Simulation summary

Compound, Symmetry, Case, Theory, Result
La4Cu6MnS10, P-1, -, HSEsol, length of lattice vector a 6.544 Å; b-axis length 7.247 Å; lattice parameter c 8.714 Å; interaxial angle alpha 83.47 °; interaxial angle β 74.43 °; interaxial angle gamma 89.94 °
(100)-oriented Cd3S2Te surface, Imm2, thickness t = 8.5 Å, HISS+SOC, calculated min. direct gap 2.763 eV
Co2NiAl, Fm-3m, +0.8% [111] uniaxial strain, PET-OMat-S (machine-learned potential), strain energy Es 0.787 meV per atom; uniaxial stress σ (positive in tension) 2.775 GPa
Ce2IrPdGe4, Amm2, -, r²SCAN, electron occupation of the 5d subshell per cerium atom 2.2; normalized first moment of the occupied Ce 5d projected density of states about EF -2.51 eV; electron occupation of the 4f subshell per cerium atom 1.1; normalized first moment of the occupied Ce 4f projected density of states about EF -0.39 eV; electron occupation of the 5d subshell per iridium atom 8.0; normalized first moment of the occupied Ir 5d projected density of states about EF -3.07 eV
chalcopyrite AgInS2, -, sulfur antisite on the indium site, r2SCAN with HSE06 band edges, "zero-phonon line (ZPL) for hole capture at q = -1 0.91 eV; Franck–Condon shift for hole capture at charge -1 0.20 eV; avg. phonon energy (h⁺ capture at q = -1) 23 meV; lower limit of the Huang-Rhys parameter for hole capture at q = -1 8.6; classical barrier ΔEb for non-radiative hole capture in the -1 charge state 0.65 eV; free-to-bound emission peak (radiative hole capture, initial q = -1) 0.71 eV"
Cs2Cu2Te3, P-1, -, HSE06, calculated energy gap 1.02 eV
AgNiSbS3, P212121, -, r2SCAN shifted to the HSE06 gap, static refractive index n(0) 3.12; clamped-ion dielectric permittivity ε(∞) 9.76; n(589 nm) 4.36; Δn(λ → ∞) 0.336; birefringence Δn at 589 nm 0.872; direct absorption onset at α = 1 μm⁻¹ 1.89 eV
Ba2BiInSe5, Cmc21, at 300 K, r2SCAN+rVV10, "lattice thermal conductivity κL in the a direction 2.1 W/(m·K); phonon thermal conductivity along b 0.72 W/(m·K); κL,c 0.87 W/(m·K)"